First-principles data

At the DFT (r2SCAN) level, rhombohedral Zn6MgSe5Te2 in R3m, No. 160 shows a formation energy of -0.80 eV/atom.
At the DFT (r2SCAN) level, hexagonal TiIrGe (titanium iridium germanide) in P-6m2, No. 187 (-0.75% strain applied along the [0001] axis) shows a lowest optical phonon at the zone centre (negative if imaginary) of 113.5 cm⁻¹.
According to HSE06 with spin–orbit coupling, negative charge carriers (e⁻) in triclinic C2H8NNaO6P2 in P-1, No. 2 has a Seebeck coefficient at 900 K (doping 1e+18 per cm³) of -606 μV/K, a Seebeck coefficient at 900 K (doping 1e+19 per cm³) of -409 μV/K, a Seebeck coefficient at 900 K (doping 1e+20 per cm³) of -217 μV/K and a Seebeck coefficient at 900 K (doping 1e+21 per cm³) of -59 μV/K.
According to DFT (r2SCAN), TlGa5(OH)6F12 in P-1 has a bulk modulus of 65 GPa.
At the DFT (r2SCAN) level, trigonal Sr-Ag-In compound Sr2AgIn6 in P-3m1, No. 164 shows a states at the Fermi level per eV per atom of its element (Sr 4d) of 0.47, a states at the Fermi level per eV per atom of its element (Ag 4d) of 0.080, a states at the Fermi level per eV per atom of its element (In 5s) of 0.075 and a states at the Fermi level per eV per atom of its element (In 5p) of 0.38.
At the DFT (r2SCAN) level, tetragonal Rh-Ir-Al compound Rh2IrAl in I4/mmm, No. 139 shows a nearest neighbours (Rh–Al) of 2.68 Å and a nearest neighbours (Rh–Ir) of 2.68 Å.
At the DFT (r2SCAN) level, rhombohedral Am2Zr7O16 (americium zirconium oxide) in R-3, No. 148 shows a hole mass (along c) of 32 m_e.
According to hybrid DFT (HSE06), the (221) face of monoclinic CuBSeS in Cc, No. 9 (outermost layer Se, subsurface CuB2SeS, from the bulk band edges) has a surface ionization energy of 5.68 eV.
At the DFT (r2SCAN) level, YHfGa6 in P4/mmm shows a unscreened plasma energy of free electrons of 5.96 eV, a lowest plasmon of 14.48 eV, a plasmonic quality −ε1/ε2 at 633 nm of 0.22, a sunlight absorbed by an opaque piece of 29 %, a daylight through a 10 nm film of 15 % and a width of hyperbolic range of 0.00 eV.
At the HSE06+BSE level, tetragonal Ca2GaNbO6 (calcium gallium niobium oxide) in I4/m, No. 87 shows a binding energy of the lowest direct exciton of 0.933 eV, an energy of the lowest bright exciton of 4.716 eV and a refractive index at 589 nm with excitons of 2.205.
According to r²SCAN+U, Ba2ScMoO6 in I4/mmm has an electrons per atom (filled shells, Ba 5p) of 5.9, a band centre from the valence band top (filled shells, Ba 5p) of -11.92 eV, an electrons per atom (filled shells, Sc 3d) of 1.2, a band centre from the valence band top (filled shells, Sc 3d) of -3.94 eV, an electrons per atom (filled shells, Mo 4d) of 3.5 and a band centre from the valence band top (filled shells, Mo 4d) of -4.87 eV.
At the DFT (r2SCAN) level, the La-La pair (La_{Ca}–La_{Ca}) in fluorite calcium difluoride (remark: the host may rearrange around La_Ca–La_Ca(-1); the host may rearrange around La_Ca(-1)) shows a binding energy (positive if they attract) (La_Ca(-1) + La_Ca(0) → La_Ca–La_Ca(-1)) of 1.29 eV.
At the DFT (r2SCAN) level, tetragonal Pd-Ag-Au compound PdAg2Au9 in P4/mmm, No. 123 shows a shear modulus of 25.8 GPa, a Young's modulus of 73.1 GPa, a Poisson ratio of 0.42, a density of 16.8 g/cm³, a hydrostatic bulk modulus of 146 GPa and a universal anisotropy index of 1.0.
At the DFT (r2SCAN) level, monoclinic ErS2 (erbium sulfide) in P21/c, No. 14 (600 K) shows a frequency below which heat is carried (50%) of 48 cm-1 and a frequency below which heat is carried (90%) of 138 cm-1.
At the DFT-PBEsol level, SrCdC2N4 in R-3m (1 + 1 superlattice) shows a bulk modulus of 77 GPa.
According to DFT (r2SCAN), tetragonal Mg-Pt compound Mg8Pt in I4/mmm, No. 139 has a states at the Fermi level per eV per atom of its element (Pt 5d) of 0.14.